* delta′-Ti$_{2}$N, +2% biaxial strain parallel to (001): DFT (r2SCAN) (remark: without LO-TO splitting) highest phonon wavenumber at q = 0 (without LO–TO splitting) 640 cm^-1
* 4H-SiC in P6$_{3}$mc, nearest-neighbor F$_\text{C}$–Ge$_\text{Si}$ pair: hybrid DFT (HSE06) total magnetization for charge state q = +3 0 μ_B, total magnetization for charge state q = +1 0 μ_B, total magnetization for charge state q = 0 1 μ_B, total magnetization for charge state q = -1 0 μ_B
* wurtz-stannite MnCu$_{2}$SiS$_{4}$: DFT (r2SCAN) ferroelectric switching barrier (upper bound) 217 meV per atom, upper bound on the polar well depth 217 meV per atom, upper limit on the intrinsic ferroelectric switching field E$_{sw}$ 57.0 MV/cm, energy difference ΔE (non-polar reference minus polar structure) 217 meV per atom
* CdZnSe2 in I-42d: r²SCAN+SOC intrinsic electrical conductivity divided by the relaxation time at 900 K 0.0017 ×10¹⁸ per Ω m s
* YbNiAl2 in Cmcm: DFT (r2SCAN) Yb 5d partial density of states at the Fermi level per eV per Yb atom 0.56, Yb 4f partial density of states at the Fermi level per eV per Yb atom 3.14, Ni 3d partial density of states at the Fermi level per eV per Ni atom 0.32, Al 3p partial density of states at the Fermi level per eV per Al atom 0.40
* K$_{2}$Sb$_{4}$O$_{11}$ in C2/m: r²SCAN shifted to the HSE06 gap E$_{onset}$ (direct absorption, α = 1/μm) 4.39 eV, computed absorption onset relative to the band gap 0.50 eV, E$_{onset}$ (direct absorption, α = 10/μm) 5.12 eV, α at 589 nm (direct transitions only) 0.00 per μm, theoretical maximum power conversion efficiency of a 0.5 μm thick solar cell from direct absorption 0.0 %
* CsRbRuF$_{6}$ (cesium rubidium ruthenium fluoride) in P312: DFT (r2SCAN) electron effective mass m$_{n}$* (density of states) 22 mₑ, effective density of states for electrons at room temperature 2.6e+21 cm⁻³, gap to the next-higher conduction band in the same spin channel 0.00 eV, spin splitting between the conduction band edges 1.85 eV, hole density-of-states effective mass 16 mₑ, N$_{v}$ at room temperature 1.6e+21 cm⁻³
* Sc3InGaN5 in R3m: DFT (PBEsol) incompressibility 208 GPa
* Zr-Ru-Pd-Ga compound ZrRuPdGa in I$\bar{4}$m2: DFT (r2SCAN) average DOS within approximately ±0.2 eV of the Fermi level 0.282 states/eV per atom, average v$_{F}$ 6.641 10⁵ m/s, Drude plasma energy ħω_p averaged over directions 4.650 eV, ħω_p,ab 1.700 eV, c-axis unscreened plasma energy 7.688 eV, orientationally averaged ρλ figure of merit 15.99 10⁻¹⁶ Ω m²
* CaSn$_{2}$Se$_{3}$ (calcium tin selenide) in Immm: HSE06+SOC a-axis electrical conductivity per relaxation time σ/τ of the undoped material at 600 K 0.0027 ×10¹⁸ per Ω m s, a-axis electrical conductivity per relaxation time σ/τ of the undoped material at 900 K 0.059 ×10¹⁸ per Ω m s, undoped electrical conductivity over relaxation time along the b axis at 600 K 0.011 ×10¹⁸ per Ω m s, undoped electrical conductivity over relaxation time along the b axis at 900 K 0.21 ×10¹⁸ per Ω m s, σ$_{c}$/τ (undoped, 600 K) 0.0024 ×10¹⁸ per Ω m s, σ$_{c}$/τ (undoped, 900 K) 0.045 ×10¹⁸ per Ω m s
* Ta4VSi3 in I4/mcm: DFT (r2SCAN) magnitude of e²qQ/h at the V site 7.12 MHz, maximum vanadium nuclear quadrupole resonance (NQR) frequency 1.52 MHz
* Sc3Hf in Pmm2: DFT (r2SCAN) scandium 3d occupation number per atom 1.8, occupied Sc 3d band center relative to the Fermi level -0.95 eV, hafnium 5d occupation number per atom 3.2, occupied Hf 5d band center relative to the Fermi level -1.02 eV
* Hf-Rh-Sn compound Hf$_{2}$Rh$_{3}$Sn in P$\bar{3}$m1: DFT (r2SCAN) real part of the dielectric constant at a wavelength of 633 nm 6.6, imaginary dielectric function ε$_{2}$(633 nm) 14
* SF$_{7}$B in P2$_{1}$/m: hybrid DFT (HSE06) computed minimum direct band gap 7.68 eV
* ErNi₂Si₂ in I4/mmm, no. 139: DFT (r2SCAN) real part of the dielectric constant at a wavelength of 633 nm -2.0, imaginary dielectric function ε$_{2}$(633 nm) 9.8
* SnWO$_{4}$ (tin tungsten oxide) in P2$_{1}$/c: DFT (r2SCAN) tin 5s occupation number per atom 1.7, mean energy of the filled tin 5s states measured from the valence band edge -3.46 eV, tin 5p occupation number per atom 0.9, mean energy of the filled tin 5p states measured from the valence band edge -3.74 eV, tungsten 5d occupation number per atom 3.1, mean energy of the filled tungsten 5d states measured from the valence band edge -5.24 eV
* Fe-Rh-Al compound FeRh$_{2}$Al$_{8}$, film with its surfaces parallel to the (001) planes, film thickness ~11 Å, plane indexed on the ordered lattice, Si replacing the outermost Al atoms: PBEsol+DMFT computed band gap 0.00 eV
* Ni$_{0.5}$Mg$_{0.5}$MoO$_{4}$ in P2/c, random substitutional alloy: r²SCAN+U mean magnitude of m$_{s}$(Ni) inside atomic spheres 1.69 μ_B
* Fe-Co-Ni compound Fe$_{3}$CoNi$_{8}$ in Cmmm, (001) plane strained biaxially by +1.5%, remaining dimensions unchanged: hybrid DFT (HSE06) average DOS within approximately ±0.4 eV of the Fermi level 0.216 states/eV per atom, spin polarization ratio near the Fermi energy 1.30 %, maximum atom-resolved spin moment 3.492 μ_B, elastic strain energy 5.754 meV per atom, average in-plane stress (tensile positive) 5.362 GPa
* Pd-Au-In compound Pd$_{2}$Au$_{3}$In$_{2}$ in C2/m: DFT (r2SCAN) computed band gap 0.00 eV
* H$_{9}$Si$_{3}$N in P$\bar{1}$: r²SCAN+rVV10 (remark: without LO-TO splitting) highest phonon wavenumber at q = 0 (without LO–TO splitting) 2232 cm^-1
* Ru$_{2}$HfSi (ruthenium hafnium silicide) in Cmcm, Mössbauer signal from 99Ru nuclei: DFT (r2SCAN) isomer shift (IS) at the Ru site relative to Ru metal -0.27 mm/s, Mössbauer quadrupole coupling of ruthenium -0.68 mm/s, electric field gradient V$_{zz}$ at Ru -8.73 ×10²¹ V/m², Ru quadrupolar asymmetry parameter η$_{Q}$ 0.67
* CaTcCl6 in C2/m: r²SCAN+rVV10 magnetization M 0.00 μ_B/atom
* MgPtTeO6 in P-31c, at 300 K: DFT (r2SCAN) phononic part of the thermal conductivity 17 W/(m K), isotopically pure lattice thermal conductivity 18 W/(m K), lattice contribution to the thermal conductivity with 100 nm grains 10 W/(m K), phonon thermal diffusivity 6.6 mm²/s, C$_{V}$/V 2.61 MJ/(m³ K), heat-capacity-weighted anharmonic linewidth-to-frequency ratio in percent 0.90